DFT results

With PBEsol, we obtain for indium gallium telluride (InGaTe3) (space group C2/m, monoclinic) a cell volume V (Z = 4) of 610.9 Å³. With r2SCAN+rVV10, we obtain for BaAgSF (space group P4/nmm, tetragonal) a cell volume V (8 atoms) of 165.4 Å³ and a volume per atom of 20.67 Å³. With rev-vdW-DF2, we obtain for tantalum sulfide (Ta5S2) (space group I4/mmm, tetragonal) a cell volume V (14 atoms) of 236.6 Å³. With r²SCAN, we obtain for lead hafnium titanium oxide (Pb2HfTiO6) (space group I4mm, tetragonal) a cell volume V (20 atoms) of 267.5 Å³ and a volume per atom of 13.38 Å³. With r²SCAN, we obtain for vanadium technetium oxide (V4TcO8) (space group R3m, rhombohedral) a cell volume V (hexagonal axes) of 401.3 Å³ and a number of formula units Z of 3. With LDA, we obtain for cadmium zinc tungsten oxide (CdZnW2O8) (space group P2, monoclinic) a cell volume V of 137.1 Å³ and a number of formula units Z of 1. With r²SCAN, we obtain for AcPdSbH (space group P3m1) a cell volume V (4 atoms) of 84.28 Å³ and a volume per atom of 21.07 Å³. With PBEsol, we obtain for sodium lead antimonide (NaPbSb) (space group F-43m, cubic) a cell volume V (Z = 4) of 403.1 Å³. With PET-OMAD-S (machine-learned potential), we obtain for Ga4PAsSb2 (space group Cm, monoclinic) a cell volume V of 394.5 Å³, a number of atoms in the cell of 16 and a volume per atom of 24.66 Å³. With AM05, we obtain for SrRh3Ga2 intermetallic (space group P6/mmm, hexagonal) a cell volume V (6 atoms) of 103.9 Å³. With PBEsol, we obtain for InGa4AsPSb3 (space group P1, triclinic) (remark: doubtful: it relaxed to a cell whose proportions differ from the given one's by over 8%) a cell volume V of 265.2 Å³ and a number of formula units Z of 1. With r²SCAN, we obtain for sodium gold hafnium oxide (NaAuHfO3) (space group C2/m, monoclinic) a cell volume V of 348.5 Å³ and a number of formula units Z of 4. Calculations on CrGe2Se2S (space group Immm, orthorhombic) with PBEsol yield a cell volume V (Z = 2) of 233.6 Å³. With optPBE-vdW, we obtain for AgCuHgSnTe4 (space group I-4, tetragonal) a cell volume V of 537.1 Å³ and a number of atoms in the cell of 16. With r²SCAN, we obtain for zirconium vanadium nitride (ZrV2N3) (space group P4/mmm, tetragonal) a cell volume V of 124.0 Å³, a number of formula units Z of 2 and a volume per atom of 10.33 Å³. With LDA, we obtain for scandium indium nitride (ScInN2) (space group P-3m1, trigonal) a cell volume V of 139.5 Å³ and a number of formula units Z of 3.